{"formula": "Ni", "case": "(111) slab", "expt.": "work function 5.35 eV (fcc, single crystal, (111) face, photoemission)", "xc": "r²SCAN", "work function [eV]": 4.88}